Calculated properties

Within DFT-r2SCAN, Zn$_3$AuSc$_2$ (space group No. 25) is found to have a volume of 17.6 Å³ per atom.